Simulation summary

CaNi4Ga2 (P42/mnm)
functional: r²SCAN
volume of the unit cell: 196.4 Å³
number of formula units Z: 2